crystal & symmetry & system & method & result \\
\hline
γ-TeO$_{2}$ & P2$_{1}$2$_{1}$2$_{1}$, #19 & interstitial Cu atom ($\mathrm{Cu_{i}}$), in the growth environment that most promotes this defect & r2SCAN with HSE06 band edges & energy of formation for net charge +3 with the electron chemical potential at the VBM -3.03 eV; energy of formation for net charge +2 with the electron chemical potential at the VBM -2.72 eV; energy of formation for net charge +1 with the electron chemical potential at the VBM -1.19 eV; energy of formation for net charge 0 with the electron chemical potential at the VBM 2.29 eV \\
Zn$_{2}$Dy & Imma, #74 & neutral vacant Dy site ($\mathrm{Va_{Dy}}$), Dy-rich & r2SCAN & formation energy before geometry optimization 3.18 eV \\